DFT-r2SCAN gives orthorhombic CrRu (space group Cmmm, No. 65) a mean Bader basin volume V_Bader of Cr of 9.8 Å³ and a mean Bader basin volume V_Bader of Ru of 16.2 Å³.

AMSET (r2SCAN's bands fitted to HSE06's, with spin-orbit coupling) gives Cu2S (space group P43212) (temperature: 900, bands: hse06, carriers: electrons, doping: 19) a fraction of electron scattering due to polar phonons in the pure crystal at 900 K of 89 %, a Fröhlich scattering rate for electrons in the pristine material at 900 K of 47.4 per ps, an n-type electrical conductivity from AMSET at a carrier density of 10¹⁹ cm⁻³ and T = 900 K of 268 S/cm and a S (AMSET, ne = 10¹⁹ cm⁻³, T = 900 K) of -260 uV/K.

DFT-r2SCAN predicts that Sc3PSe2 (space group C2/m) has a principal component of the electric field gradient at the phosphorus site of -0.05 ×10²¹ V/m² and an asymmetry parameter of the electric field gradient at P of 0.63.

DFT-r2SCAN predicts that orthorhombic SrRhZn (space group Pnma, No. 62) has a principal component of the electric field gradient at the zinc site of 2.72 ×10²¹ V/m², an asymmetry parameter of the electric field gradient at Zn of 0.35, a Zn quadrupolar coupling constant CQ (absolute value) of 8.03 MHz and a highest NQR transition frequency for Zn of 2.36 MHz.

DFT-HSE06 gives hexagonal Hf2CAs (space group P63/mmc, No. 194) (+2% biaxial (0001) strain at constant perpendicular cell length) a computed energy gap of 0.0 eV.

DFT-r2SCAN predicts that rhombohedral K6ZnF12 (space group R-3, No. 148) has a magnetisation μ0M of 0.13 T and a degree of spin polarisation at the Fermi energy of -100 %.

DFT-PBEsol gives Zr substituting for Hf in ScHfRuCo (space group P4mm) (1 in 8) an energy of substitution of 0.2 eV.

r2SCAN+rVV10 predicts that Cmce LaOS(201) on Fd-3m Si(110) has a work of separation W_sep of 1.76 J/m², a shortest nearest-neighbor distance across the interface of 1.65 Å and a dipole potential step across the interface of -1.22 eV.

DFT-r2SCAN gives tetragonal LiSrPdP2 (space group I-4m2, No. 119) a Drude plasma frequency of 4.17 eV, a Fermi velocity vF (rms) of 7.15 ×10⁵ m/s, a figure of merit ρ0λ of 20.2 ×10⁻¹⁶ Ω m², a lowest Drude plasma frequency of 4.09 eV, an ωp,max of 4.33 eV and a ρλ product along the best axis of 18.6 ×10⁻¹⁶ Ω m².

r2SCAN+rVV10 predicts that tetragonal HgInCl (space group I4/mmm, No. 139) has an average Hg Bader charge of -0.05 e, an average In Bader charge of 0.78 e and an average Cl Bader charge of -0.74 e.

DFT-r2SCAN predicts that CoNi2Pt (space group Cm) has a Co 3d PDOS at EF (states/eV/Co atom) of 1.11, a Ni 3d PDOS at EF (states/eV/Ni atom) of 1.01 and a Pt 5d PDOS at EF (states/eV/Pt atom) of 0.46.

r2SCAN+rVV10 with HSE06 band edges predicts that substitutional P on the Se site (PSe) in monoclinic bismuth diselenide (space group C2/m, No. 12) (4i site, fractional coordinates 0.39, 0, 0.93, growth regime where this defect forms most readily) has a ΔHf (EF = E_VBM + Eg/2) of 1.48 eV.

DFT-HSE06 gives chalcopyrite-type BeSiP2(101) surface (top layer a half layer of P, then Be, from the bulk band edges) a VBM depth below vacuum of 5.5 eV.

PET-OMAD-S (machine-learned potential) predicts that rhombohedral KVCl6 (space group R-3, No. 148) (remark: without LO-TO splitting) has a highest phonon wavenumber at q = 0 (without LO–TO splitting) of 344 1/cm.

DFT-HSE06 predicts that tetragonal Mn2FePdNi2 (space group P4mm, No. 99) has a net spin moment of 2.2 μB per atom.

DFT-r2SCAN gives rhombohedral Cr4SnSe8 (space group R-3m, No. 166) a largest sphere-integrated spin magnetic moment of 3.10 μB.

r2SCAN+rVV10 gives Tl5PSe4Br2 (space group Amm2) a principal component of the electric field gradient at the phosphorus site of -0.098 ×10²¹ V/m², an asymmetry parameter of the electric field gradient at P of 0.06, a principal component of the electric field gradient at the bromine site of -6.20 ×10²¹ V/m², an asymmetry parameter of the electric field gradient at Br of 0.05, a Br quadrupolar coupling constant CQ (absolute value) of 46.3 MHz and a highest NQR transition frequency for Br of 23.2 MHz.

DFT-r2SCAN predicts that rhombohedral CuMgF6 (space group R-3, No. 148) has an elastic constant C11 of 72.1 GPa, an elastic constant C12 of 3.0 GPa, an elastic constant C13 of 37.7 GPa, an elastic constant C33 of 103 GPa, an elastic constant C44 of 53.0 GPa and an elastic constant C14 of -23.4 GPa.

r2SCAN+rVV10 predicts that a BaNb4O6(001) (P4/mmm)/Si3N4(10-10) (P63/m) junction (remark: this method failed a lab check: work of separation) has a work of separation W_sep of 2.13 J/m².

DFT-r2SCAN predicts that monoclinic RbTmMo2O8 (space group C2/c, No. 15) has a hole effective mass at 19° from [101] of 2.5 mₑ, a hole effective mass at 5° from [10−1] of 4.3 mₑ and a hole effective mass along the b axis of 38 mₑ.

DFT-r2SCAN predicts that cubic Ti7MoN8 (space group Fm-3m, No. 225) (remark: has imaginary modes) has a softest phonon mode frequency (negative if unstable) of -187 1/cm and a highest phonon frequency ω_max of 627 1/cm.

LDA (VWN) predicts that CdHgSn2Se2 (space group Pccm) (1 + 1 superlattice) (remark: doubtful) has an average DOS within approximately ±0.4 eV of the Fermi level of 0.188 states/eV per atom.

r2SCAN+rVV10 predicts that trigonal RbLiThCl6 (space group P-31c, No. 163) has a valence-band hole effective mass within the ab plane of 23 mₑ and an effective hole mass along the crystallographic c axis of 29 mₑ.

DFT-r2SCAN predicts that YPt3P (space group I4mm) has a reflectance at a wavelength of 450 nm of 52 %, a reflectance at a wavelength of 550 nm of 41 %, a reflectance at a wavelength of 633 nm of 57 % and a reflectance at a wavelength of 650 nm of 58 %.

DFT-r2SCAN gives cubic Sc2NiIr (space group Fm-3m, No. 225) a Sc 3d PDOS at EF (states/eV/Sc atom) of 0.38, a Ni 3d PDOS at EF (states/eV/Ni atom) of 0.59 and an Ir 5d PDOS at EF (states/eV/Ir atom) of 0.24.

DFT-r2SCAN predicts that tetragonal BaMgIn2Ga (space group I-4m2, No. 119) has a hyperbolic window width of 0.00 eV and a mean imaginary part of the interband dielectric function from 800 to 2500 nm of 28.

r2SCAN with spin–orbit coupling gives CB electrons in orthorhombic lanthanum yttrium oxide a maximum power factor divided by relaxation time at 300 K of 8.0 ×10¹⁰ W/(m K² s), a maximum power factor divided by relaxation time at 600 K of 16 ×10¹⁰ W/(m K² s) and a maximum power factor divided by relaxation time at 900 K of 16 ×10¹⁰ W/(m K² s).

TASK gives orthorhombic CsPSO2 (space group Immm, No. 71) (remark: doubtful) a direction-averaged hole mass mh (harmonic mean) of 4.497 mₑ.

r2SCAN+rVV10 gives monoclinic Li2Pb3NpSe6 (space group C2/m, No. 12) an energy separation to the next valence band of the same spin of 0.12 eV.

r2SCAN+rVV10 predicts that orthorhombic Cs2GeTe4 (space group Pnma, No. 62) has a me* (DOS) of 0.80 mₑ, a NC (300 K) of 1.8e+19 cm⁻³, a CB1–CB2 separation of 0.35 eV, an effective mass (holes) of 1.3 mₑ, a valence-band density-of-states effective mass of 2.3 mₑ and an effective DOS Nv (T = 300 K) of 8.7e+19 cm⁻³.

DFT-r2SCAN gives tetragonal La2Mn3RhP4 (space group P-4m2, No. 115) a nearest-neighbour Mn–P distance of 2.39 Å, a nearest-neighbour Rh–P distance of 2.39 Å and a nearest-neighbour La–P distance of 3.15 Å.

r2SCAN with HSE06 band edges gives a native Be interstitial (Be_i) in tetragonal CdBeS2 (space group I-42d, No. 122) (at the chemical potential limit most favorable to the defect) (remark: further charges may be stable) a ΔHf (EF = E_VBM + Eg/2) of 2.22 eV.